First-principles data

compound & space group & method & remark & total magnetization per formula unit [μB] \\
\hline
As2 Au1 K5 & P6_3/mmc & r2SCAN+rVV10 & - & 0.00 \\
Cl1 Cr2 Se2 & Pnma & r²SCAN & - & 7.0 \\
Ge1 La2 Ni4 Sn3 & P-4m2 & r²SCAN & - & 0.00 \\
kesterite Cu2ZnGeS4 & I-4 & r²SCAN & - & 0.00 \\
Ba2 Mn1 Sn1 Te5 & Cmc2_1 & r2SCAN+rVV10 & - & 0.00 \\
Al1 As1 Te1 Zn1 & Cm & r2SCANh & - & 0.00 \\
Cs2MnS2 & Ibam & HSE06 & - & 0.00 \\
Na1 O8 Ta3 & Ibam & r²SCAN & - & 0.00 \\
Rb16K7Rh8SnCl48 & Cm & HSEsol & the magnetic order is undecided & 1.00 \\
C1 Nb1 & P4/mmm & r²SCAN & - & 0.00 \\
Co8 Pt1 & I4/mmm & r2SCAN+rVV10 & - & 15.44 \\
As1 Cd1 P1 Sn1 & I2_12_12_1 & r2SCAN+rVV10 & - & 0.00 \\
Ag1 Al1 Br6 Ni1 & R3 & r²SCAN & the magnetic order is undecided & 2.00 \\
CrB-type ZrCo & - & r²SCAN & - & 0.00 \\
Li4ON2 & Immm & r²SCAN & - & 0.00 \\
Gd5Si3 & P63/mcm & BEEF-vdW & - & 37.6 \\